First-principles data

Compound & Symmetry & Method & Result \\
\hline
ZrCr3B2 & P6/mmm & PBEsol & unit cell volume 66.89 Å³; number of atoms in the cell 6 \\
VO2F & C2 & r2SCAN & unit cell volume (Z = 8) 373.8 Å³; volume per atom 11.68 Å³ \\
Mg$_{4}$Zn & #87 & r2SCAN & unit cell volume 205.7 Å³; number of formula units Z 2 \\
Lu$_{6}$WS$_{12}$ & #148 & r2SCAN & unit cell volume (hexagonal axes) 1265 Å³; number of formula units Z 3 \\
Mg$_{2}$BiSbN$_{4}$ & #31 & r2SCAN & unit cell volume 241.3 Å³; number of formula units Z 2; volume per atom 15.08 Å³ \\
HoSbTe$_{3}$ & #160 & r2SCAN+D4 & unit cell volume (hexagonal axes, Z = 3) 501.0 Å³ \\
Sn$_{2}$BiNbO$_{6}$ & #25 & MACE-MPA-0 (machine-learned potential) & unit cell volume (10 atoms) 175.6 Å³ \\
Sn4S3Se & R-3m & PET-OMAD-S (machine-learned potential) & unit cell volume (hexagonal axes) 582.2 Å³; number of atoms in the cell 24; volume per atom 24.26 Å³ \\
cuprous telluride & #164 & r2SCAN & unit cell volume 53.28 Å³; number of atoms in the cell 3 \\
K3Ta2AsS11 & Cc & HSE06+D3 & unit cell volume (Z = 4) 1574 Å³ \\
Cu$_{3}$HgCo$_{4}$S$_{8}$ & #166 & r2SCAN & unit cell volume (hexagonal axes) 795.0 Å³; number of atoms in the cell 48; volume per atom 16.56 Å³ \\
BeZrIrAl & F-43m & HSEsol & unit cell volume (16 atoms) 232.8 Å³; volume per atom 14.55 Å³ \\
Li$_{2}$ZnBr$_{2}$I$_{2}$ & #1 & r2SCAN & unit cell volume (7 atoms) 218.7 Å³ \\
W$_{2}$Re$_{2}$S$_{3}$Se$_{5}$ & #156 & PBE+D3(BJ) & unit cell volume 222.8 Å³; number of formula units Z 1 \\
VBGe2 & P3m1 & r2SCAN & unit cell volume (Z = 1) 60.99 Å³ \\
CoPd & #123 & MACE-MPA-0 (machine-learned potential) & unit cell volume (Z = 1) 26.82 Å³ \\